Calculated properties

* FeZr<sub>6</sub>Cl<sub>15</sub> (Im-3m): HSE06 computed band gap 0.55 eV
* Au<sub>3</sub>TaS<sub>3</sub>Te (R3m): PBEsol computed band gap 0.62 eV
* PbAt<sub>2</sub>, two-dimensional structure, bilayer, parallel stacking, At above subsurface At: HSE12 computed band gap 2.71 eV
* MoAs<sub>2</sub> (C2/m), at 10 GPa: r2SCAN computed band gap 0.00 eV [experiment: MoAs2 (C2/m) at ambient pressure: band gap = 0 eV (a metal, no gap)]